Simulation summary

Calculations on In3SbTe2 in I4/mmm with r2SCAN+rVV10 yield a worst-axis ρ0λ of 23.4 ×10⁻¹⁶ Ω m².
With r2SCAN, we obtain for Ca2NiPdSn4 in Amm2 a worst-axis ρ0λ of 20.2 ×10⁻¹⁶ Ω m².
Calculations on Sr2Cu2In in C2/c with r2SCAN yield a worst-axis ρ0λ of 24.7 ×10⁻¹⁶ Ω m².
Calculations on Y4As3Te in P63/mmc with r2SCAN+rVV10 yield a worst-axis ρ0λ of 153 ×10⁻¹⁶ Ω m².
Calculations on Sc6Ga2Al in Immm with r2SCAN yield a worst-axis ρ0λ of 83.9 ×10⁻¹⁶ Ω m².
With r2SCAN, we obtain for La6Au5In in Immm a worst-axis ρ0λ of 20.5 ×10⁻¹⁶ Ω m².
Calculations on SrAgZn in Imm2 with r2SCAN yield a worst-axis ρ0λ of 30.2 ×10⁻¹⁶ Ω m².